Computed values

r2SCAN+rVV10 gives orthorhombic YScO<sub>3</sub> (110) grown on hexagonal MoS<sub>2</sub> (0001) a work of separation per unit area of 0.40 J/m^2, a shortest nearest-neighbor distance across the interface of 2.99 Å and an interfacial dipole of -0.37 eV.
r2SCAN+rVV10 predicts that cubic ScAl<sub>3</sub> (110) grown on cubic GaAs (110) (remark: this method failed a lab check: work of separation) has a work of separation per unit area of 1.82 J/m^2.